Calculated properties

Calculations on Mg6In2N (space group #225) with r2SCAN meta-GGA yield a D(EF) of 0.39 per eV per atom.